Calculated properties

La2Ni15Rh2 in R-3m
functional: r²SCAN
unit cell volume (hexagonal axes, 57 atoms): 748.4 Å³

Sc2InSbTe6 in Cm
functional: r2SCAN+D3(BJ)
unit cell volume (Z = 2): 626.6 Å³

CsCaBr2I in Pmma
functional: PBEsol+D3(BJ)
unit cell volume: 372.0 Å³
number of formula units Z: 2
volume per atom: 37.20 Å³

Mn2Co2NiGeSb in Pmn21
functional: r²SCAN
unit cell volume: 192.6 Å³
number of formula units Z: 2

Sn3O2F2 in P21/m
functional: r2SCAN+rVV10
unit cell volume (14 atoms): 240.2 Å³
volume per atom: 17.16 Å³

Sc4NiGe8 in Pmm2
functional: PBEsol
unit cell volume: 224.5 Å³
number of formula units Z: 1

Li6AsF3 in P4/nmm
functional: r²SCAN
unit cell volume: 240.4 Å³
number of atoms in the cell: 20

AgFe4F14 in P21/c
functional: HSE06
unit cell volume: 479.2 Å³
number of atoms in the cell: 38

Be3Mn4Si3O12S in P-43n
functional: RPBE
unit cell volume: 591.6 Å³
number of atoms in the cell: 46

NbTaMo2 in Fm-3m
functional: LDA
unit cell volume: 255.4 Å³
number of formula units Z: 4
volume per atom: 15.96 Å³

NaBe2BO4 in I-42m
functional: r²SCAN
unit cell volume: 121.8 Å³
number of formula units Z: 2
volume per atom: 7.610 Å³

CaV2O5 in Cmcm
functional: CHGNet 0.3.0 (machine-learned potential)
unit cell volume: 482.6 Å³
number of formula units Z: 4

CdAl2SnO6 in P-6m2
functional: r²SCAN
unit cell volume (10 atoms): 123.3 Å³

ordered Cs0.6Li0.4Cl in Imm2
functional: PBEsol
unit cell volume: 563.9 Å³
number of atoms in the cell: 20

VInSbF6 in P3
functional: r2SCAN+rVV10
unit cell volume: 144.6 Å³
number of formula units Z: 1
volume per atom: 16.07 Å³

MoSeS in P-3m1
functional: r2SCAN+D4
unit cell volume: 116.7 Å³
number of atoms in the cell: 6